Calculated properties

formula	space group	case	functional	mask's difference in best focus between two pitches [nm]	contrast of the mask's dense lines [%]
Hf2IrAl3	P63/mmc, hexagonal	gap: HSE06	Meep, on PBEsol	6.4	94.9